Computed values

r2SCAN run on β-indium(III) iodide finished: volume of the unit cell (Z = 4) = 758.4 Å³, volume per atom = 47.40 Å³
r2SCAN run on Bi4GeTe7 (space group P-3m1) finished: volume of the unit cell = 417.6 Å³, number of atoms in the cell = 12
PBE run on Bi2Ni2Sr (space group P21/m) finished: unit cell volume = 231.2 Å³, number of formula units Z = 2
GAM run on Zn2HfMg (space group P4/mmm) finished: volume of the conventional unit cell (Z = 1) = 72.68 Å³
r2SCAN run on Y4Sb3Se (space group Cmmm) finished: unit-cell volume = 455.4 Å³, number of formula units Z = 2, volume per atom = 28.46 Å³
PBE run on Mn12SmErAs7 (space group P-6) finished: volume of the conventional unit cell = 309.5 Å³, number of formula units Z = 1, volume per atom = 14.74 Å³
r²SCAN+rVV10 run on VWHf2O8 (space group Cmmm) finished: unit cell volume = 282.8 Å³, number of formula units Z = 2
r2SCAN run on Al2S2Se (space group I41md) finished: volume of the unit cell = 491.3 Å³, number of formula units Z = 4
optB86b-vdW run on Bi2Ge3Te6 (space group R3m) finished: unit-cell volume (hexagonal axes, 33 atoms) = 1007 Å³, volume per atom = 30.53 Å³
PBEsol run on Cd4Zn2SSe5 (space group P3m1) finished: unit cell volume (Z = 1) = 308.0 Å³
EAM (force field) run on Al4Ag3Co (space group C222) (remark: doubtful: it relaxed to a cell whose proportions differ from the given one's by over 8%) finished: unit cell volume (16 atoms) = 256.6 Å³
PET-OMAD-S (machine-learned potential) run on half-Heusler RuTaSb finished: cell volume V = 229.7 Å³, number of atoms in the cell = 12
r²SCAN+U run on FeNbO4 (space group Pbcn) finished: volume of the conventional unit cell = 265.9 Å³, number of formula units Z = 4, volume per atom = 11.08 Å³
TM run on Y3MoRu4 (space group P4/mmm) finished: unit cell volume = 144.3 Å³, number of formula units Z = 1
r²SCAN+rVV10 run on potassium tetrabromogallate (space group R3c) finished: unit cell volume (hexagonal axes, Z = 18) = 3575 Å³
r2SCAN run on Ga2Cd2O5 (space group R3m) finished: unit cell volume (hexagonal axes, Z = 3) = 338.9 Å³, volume per atom = 12.55 Å³